Calculated properties

Crystal & Symmetry & Case & Functional & Remark & Result \\
\hline
FePd & P-3m1 & - & DFT-r2SCAN & - & density ρ 9.83 g cm⁻³; atomisation energy per atom 4.46 eV/atom; Fermi-level density of states 0.485 per eV per atom \\
Fe2VSe3 & Pmmn & - & r2SCAN+rVV10 & - & interlayer slip barrier per unit area 6.37 meV/Å^2; sliding energy barrier (higher value if there are two interlayer gaps) 6.37 meV/Å^2 \\
KNd2CuS4 & Cmcm & - & DFT-r2SCAN & 4f levels left out & E_hull 0.0 meV/atom; density ρ 4.37 g cm⁻³ \\
HfGe2 & P3_212 & - & DFT-r2SCAN & - & electronic density of states near the Fermi level (within about 0.4 eV) 0.337 states/eV per atom \\
LiBiF4(112) surface & I4_1/a & outermost layer F, subsurface 2 F, from the bulk band edges & DFT-HSE06 & - & surface ionisation energy 8.49 eV \\
ZnIn2Se2S2 & P1 & V_In, site 1a at 0.5 0.49 0.0, in the growth that favours it most & r2SCAN+rVV10 with HSE06 band edges & - & formation energy with the Fermi level at midgap 2.77 eV \\
ZnTa2O6 & P4_2/mnm & - & DFT-r2SCAN & - & formation energy -2.78 eV/atom \\
Sr2BiScO6 & P2_1/c & Sr_Sc & r2SCAN with HSE06 band edges & further charges may be stable & number of unpaired electrons in the +1 charge state 0.00; number of unpaired electrons in the 0 charge state 1; number of unpaired electrons in the -1 charge state 0.00 \\
Ca2HfGeO6(001) surface & P2_1/c & against: GaAs & HSE06, as a correction to r2SCAN & from the mean of two faces 1.8 eV apart; about 1.4 eV more on a face of like energy & surface IP (HSE06) 6.45 eV; surface electron affinity χ calculated with HSE06 0.16 eV \\
In2Te & P-3m1 & (02-21) surface & r2SCAN+rVV10 & - & electron work function 3.83 eV \\
Sc6AsTe7I7 & P321 & - & r2SCAN+D4 & - & interlayer slip barrier per unit area 0.22 meV/Å^2; sliding energy barrier (higher value if there are two interlayer gaps) 0.85 meV/Å^2 \\
V5Se4 & C2/m & at 600 K & DFT-r2SCAN & metallic, and in good metals electrons carry most of the heat; the lattice part leaves out scattering by electrons, so may be too high & κ_ph ∥ a 2.5 W/(m·K); lattice contribution to the b-axis thermal conductivity 5.4 W/(m·K); κ_L,c 2.8 W/(m·K) \\